DFT results

Formula	Symmetry	System	Method	Result
tetragonal LiO2Y	P4/nmm, tetragonal	-	r²SCAN+D3(BJ)	formation energy per atom -3.1 eV/atom
rhombohedral Cd3MgS2Se2	R3m, rhombohedral	-	HSE06 hybrid DFT	theoretical band gap Eg 1.9 eV
cubic Co2FeSi(110) deposited on orthorhombic Sc2Te3(001)	-	-	r²SCAN+rVV10	shortest nearest-neighbor distance across the interface 2.57 Å; dipole-induced potential shift at the interface 0.23 eV
Bi2ScO4Cl	P4/mmm	-	r2SCAN meta-GGA	ab-plane effective electron mass 0.26 m0; electron effective mass along the c axis 0.39 m0
K6AlO3	C2/m	wavelength: 633, thickness: 10	r²SCAN, from the optical spectrum	free-carrier plasma energy 1.84 eV
monoclinic N2O7Pt	P21/c, monoclinic	-	r²SCAN+rVV10	interchain Eb 255 meV/Å
tetragonal Ca2CuFeO3S	P4/nmm, tetragonal	(1 0 0) surface plane, top layer Ca2CuFeO3S, then Ca2CuFeO3S	r2SCAN meta-GGA	vertical relaxation of surface copper (negative towards the centre of the slab) -0.34 Å; vertical relaxation of surface iron (negative towards the centre of the slab) -0.03 Å; vertical relaxation of surface sulfur (negative towards the centre of the slab) 0.14 Å
ZnHgS2	P3m1	at 2 GPa	GGA-PBEsol	volume per atom 22 Å3/atom
orthorhombic CsScTe3Zn	Cmcm, orthorhombic	-	r²SCAN+rVV10	effective mass of electrons along the crystallographic a axis 0.32 m0; electron effective mass along the c axis 1.9 m0; effective electron mass in the b direction 16 m0
CsSn2VF8	P-1	-	r²SCAN+U	magnetisation μ0M 0.11 T
AgInO(SO4)	C2/c	-	r2SCAN meta-GGA	first-neighbor distance r(S–O) 1.48 Å; first-neighbor distance r(In–O) 1.98 Å; first-neighbor distance r(Ag–O) 2.19 Å
monoclinic Br5InK2	C2, monoclinic	-	MACE-MPA-0 (machine-learned potential)	minimum optical phonon frequency ω_min at the Γ point (imaginary modes negative) 18.57 cm^-1
monoclinic Ag2Cu2F7	C2/m, monoclinic	-	r2SCAN meta-GGA	formation energy per atom -1.5 eV/atom
RuIrZnGe	F-43m	-	r2SCAN meta-GGA	CIE L* 72; CIELAB a* -2; b* (CIELAB color) -3; C* 3
LaPt2Ge3	I4/mmm	-	r2SCAN meta-GGA	volume per atom 20 Å3/atom
cubic Cs2PtCl6(111) deposited on rhombohedral RbDyO2(0001)	-	-	r²SCAN+rVV10	ideal work of separation (W_sep) 0.460 J/m^2; shortest nearest-neighbor distance across the interface 3.31 Å; dipole-induced potential shift at the interface 3.10 eV